- Mg2Pd2Al [Immm], uniaxial [001] strain of +1%: hybrid DFT (HSE06) lowest zone-centre optic mode frequency (negative when imaginary) 76.84 1/cm
- LiLaScCd [F-43m]: hybrid DFT (HSE06) lowest zone-centre optic mode frequency (negative when imaginary) 103.8 1/cm
- hydrogen [Pa-3], at 3 gigapascals: vdW-DF lowest zone-centre optic mode frequency (negative when imaginary) 66.95 1/cm
- Mg2Al2Te4Se [P-3m1]: vdW-DF2 lowest zone-centre optic mode frequency (negative when imaginary) -31.52 1/cm
- ZrPtPdZn [Imm2], at the lattice parameters of ZrPtNiZn: HSEsol lowest zone-centre optic mode frequency (negative when imaginary) 110.1 1/cm
- SrAlN [P4/nmm]: DFT (PBEsol) lowest zone-centre optic mode frequency (negative when imaginary) 98.93 1/cm
- 3R-molybdenum(IV) sulfide [R3m], at 4 gigapascals: GFN1-xTB (tight binding) (remark: doubtful: it relaxed to a cell whose proportions differ from the given one's by over 8%) lowest zone-centre optic mode frequency (negative when imaginary) 250.0 1/cm
- ZrSi2N4 [R3m]: DFT (PBEsol) lowest zone-centre optic mode frequency (negative when imaginary) 135.6 1/cm
- Lu2Al2GaN5 [R-3m]: DFT (r2SCAN) lowest zone-centre optic mode frequency (negative when imaginary) 60.81 1/cm, mean high-frequency relative permittivity 7.062, mean long-wavelength refractive index 2.657, double refraction (ne − no) -0.054
- Fr2ZnH4 [I4/mmm]: SOGGA lowest zone-centre optic mode frequency (negative when imaginary) -335.6 1/cm, mean high-frequency relative permittivity 5.707, mean long-wavelength refractive index 2.389
- RbKZnSn [P21/m], +2.4% biaxial strain in the (001) plane: DFT (PBEsol) lowest zone-centre optic mode frequency (negative when imaginary) 41.85 1/cm
- Mo2PtS6 [C2/m], at the lattice parameters of Sn2PtS6: rVV10 lowest zone-centre optic mode frequency (negative when imaginary) 76.89 1/cm